Computed values

KIrP (P4/nmm) by r2SCAN+rVV10 => real part ε1 of the complex permittivity for 633 nm light 3.0, imaginary relative permittivity (2nk) at 633 nm 4.4
orthorhombic Rb3Ti3O(PO4)3(P2O7) (#29) by revPBE+D3 => ΔEf -2.5 eV atom⁻¹
monoclinic Au2Al (#11) by PBEsol => average volume per atom 17 Å^3/atom
monoclinic RbInO (#12) by r2SCAN+rVV10 => mean atoms-in-molecules (AIM) charge on Rb 0.76 e, mean atoms-in-molecules (AIM) charge on In 0.58 e, mean atoms-in-molecules (AIM) charge on O -1.35 e